Within r2SCAN, Sr2Pt3AuIn4 (space group P-4m2) is found to have a shortest Pt–In bond length of 2.63 Å, a shortest Au–In bond length of 2.72 Å and a shortest Sr–Pt bond length of 3.45 Å.
Sc13Sn2 (space group P-1, No. 2) was studied in r2SCAN, where its shortest Sc–Sn bond length equals 2.98 Å and its Sc–Sc nearest-neighbor distance equals 3.05 Å.
Within r2SCAN, AgBa5In4 (space group P4/mmm, No. 123) is found to have a shortest Ba–Ag bond length of 3.62 Å and a shortest Ba–In bond length of 3.64 Å.
Ag2F8GaNi (space group P2/m, No. 10) was studied in r²SCAN+U, where its shortest Ga–F bond length equals 1.88 Å, its shortest Ni–F bond length equals 1.97 Å and its shortest Ag–F bond length equals 2.21 Å.
Al2MoF9 (space group P-3m1) was studied in r²SCAN+U, where its shortest Al–F bond length equals 1.79 Å and its shortest Mo–F bond length equals 2.05 Å.
K3Sc2PaS6 (space group C2/m) was studied in r2SCAN, where its shortest Sc–S bond length equals 2.66 Å, its shortest Pa–S bond length equals 2.75 Å and its shortest K–S bond length equals 3.10 Å.
AlNi3Pt12 (space group P4/mmm, No. 123) was studied in r2SCAN, where its shortest Ni–Pt bond length equals 2.71 Å, its Pt–Pt nearest-neighbor distance equals 2.72 Å and its shortest Pt–Al bond length equals 2.73 Å.
La3PSe2 (space group C2/m, No. 12) was studied in r²SCAN+rVV10, where its shortest La–P bond length equals 2.96 Å and its shortest La–Se bond length equals 3.03 Å.
Within r²SCAN+U, NaZnCrO4 (space group I-4) is found to have a shortest Cr–O bond length of 1.70 Å, a shortest Zn–O bond length of 1.94 Å and a shortest Na–O bond length of 2.32 Å.
AsPd12Sn3 (space group P4/mmm, No. 123) was studied in r2SCAN, where its shortest Pd–As bond length equals 2.77 Å, its Pd–Pd nearest-neighbor distance equals 2.77 Å and its shortest Pd–Sn bond length equals 2.81 Å.
Ba2Ga2Pd (space group C2/m, No. 12) was studied in r2SCAN, where its shortest Pd–Ga bond length equals 2.57 Å, its shortest Ba–Ga bond length equals 3.34 Å and its shortest Ba–Pd bond length equals 3.39 Å.
Cl15OsZr6 (space group Im-3m, No. 229) was studied in r²SCAN+rVV10, where its shortest Zr–Os bond length equals 2.54 Å and its shortest Zr–Cl bond length equals 2.57 Å.
Within r2SCAN, AuO2Ra (space group C2/m, No. 12) is found to have a shortest Au–O bond length of 2.02 Å and a shortest Ra–O bond length of 2.78 Å.
AlBaO8V2 (space group P-3m1, No. 164) was studied in r2SCAN, where its shortest V–O bond length equals 1.66 Å, its shortest Al–O bond length equals 1.87 Å and its shortest Ba–O bond length equals 2.84 Å.
Within r2SCAN, Hf2ZrNiPd3As4 (space group Pm) is found to have a shortest Ni–As bond length of 2.43 Å, a shortest Pd–As bond length of 2.49 Å, a shortest Hf–As bond length of 2.59 Å and a shortest Zr–As bond length of 2.72 Å.
C12H12F3NO3S (space group P1) was studied in r²SCAN+rVV10, where its shortest C–H bond length equals 1.08 Å, its shortest C–O bond length equals 1.21 Å, its shortest C–F bond length equals 1.34 Å, its C–C nearest-neighbor distance equals 1.38 Å, its shortest C–N bond length equals 1.39 Å and its shortest O–S bond length equals 1.43 Å.
Within r2SCAN, Na3LiZnTeO6 (space group C2) is found to have a shortest Te–O bond length of 1.94 Å, a shortest Zn–O bond length of 2.13 Å, a shortest Li–O bond length of 2.17 Å and a shortest Na–O bond length of 2.30 Å.
ordered W0.5Mo0.5B (space group Pmc2_1, No. 26) was studied in r2SCAN, where its B–B nearest-neighbor distance equals 1.83 Å, its shortest W–B bond length equals 2.30 Å and its shortest Mo–B bond length equals 2.31 Å.
Within r2SCAN, Au2Ba2Sr3 (space group C2/m, No. 12) is found to have a shortest Sr–Au bond length of 3.19 Å and a shortest Ba–Au bond length of 3.33 Å.
NbSc2 (space group C2/m, No. 12) was studied in r2SCAN, where its Nb–Nb nearest-neighbor distance equals 2.65 Å, its shortest Sc–Nb bond length equals 2.97 Å and its Sc–Sc nearest-neighbor distance equals 3.09 Å.
Within r2SCAN, CuF6HgRb (space group Imma, No. 74) is found to have a shortest Cu–F bond length of 1.88 Å, a shortest Hg–F bond length of 2.20 Å and a shortest Rb–F bond length of 2.94 Å.
LuFe4Ge2 (space group P42/mnm) was studied in r2SCAN, where its shortest Fe–Ge bond length equals 2.42 Å and its shortest Lu–Ge bond length equals 2.92 Å.
SrTi(AsO4)2 (space group C2/m) was studied in r2SCAN, where its shortest As–O bond length equals 1.65 Å, its shortest Ti–O bond length equals 1.89 Å and its shortest Sr–O bond length equals 2.58 Å.
Hf5MoRu4 (space group P4/mmm) was studied in r2SCAN, where its shortest Hf–Ru bond length equals 2.78 Å and its shortest Hf–Mo bond length equals 2.84 Å.